Simulation summary

PtRhTe3 (R-3m); Eliashberg theory (on r²SCAN's linear response, with PBEsol's spin-orbit correction); electronic heat capacity coefficient calculated with r2SCAN, after any correction for spin-orbit interaction 10.95 mJ/(mol K²); r2SCAN superconducting critical temperature from the anisotropic Eliashberg equations with any spin–orbit coupling (SOC) correction applied 2.6 K; λep (r2SCAN, with any SOC correction) 0.71; Tc from the isotropic Eliashberg equations using r2SCAN with any SOC correction applied 2.4 K; defect-free London length λL calculated with r2SCAN, including the spin-orbit correction if any 66 nm; ξ0 (clean limit, r2SCAN + any SOC correction) 168 nm
YMg3Rh (P21/m); r²SCAN with the coupling to phonons; electronic heat capacity coefficient calculated with r2SCAN, after any correction for spin-orbit interaction 6.13 mJ/(mol K²)
TbCd3 (P63/mmc); r²SCAN with the coupling to phonons; electronic heat capacity coefficient calculated with r2SCAN, after any correction for spin-orbit interaction 6.30 mJ/(mol K²)
Hf2GaSb3 (P-4m2); Eliashberg theory (on r²SCAN's linear response, with PBEsol's spin-orbit correction); electronic heat capacity coefficient calculated with r2SCAN, after any correction for spin-orbit interaction 7.87 mJ/(mol K²); r2SCAN superconducting critical temperature from the anisotropic Eliashberg equations with any spin–orbit coupling (SOC) correction applied 1.1 K; λep 0.496; Tc from the isotropic Eliashberg equations using r2SCAN with any SOC correction applied 1.0 K; defect-free London length λL calculated with r2SCAN, including the spin-orbit correction if any 62 nm; ξ0 (clean limit, r2SCAN + any SOC correction) 543 nm
Nb12RhGe3 (Fm-3), spin-orbit: if heavy; r²SCAN with the coupling to phonons; electronic heat capacity coefficient calculated with r2SCAN, after any correction for spin-orbit interaction 70.51 mJ/(mol K²)
V3BC2 (Cmcm), spin-orbit: if heavy; r²SCAN with the coupling to phonons; electronic heat capacity coefficient calculated with r2SCAN, after any correction for spin-orbit interaction 10.21 mJ/(mol K²)
Sc2Tc2C3 (C2/m), spin-orbit: if heavy; r²SCAN with the coupling to phonons; electronic heat capacity coefficient calculated with r2SCAN, after any correction for spin-orbit interaction 9.32 mJ/(mol K²)
Ti4VC5 (I4/m), spin-orbit: if heavy; r²SCAN with the coupling to phonons; electronic heat capacity coefficient calculated with r2SCAN, after any correction for spin-orbit interaction 8.73 mJ/(mol K²)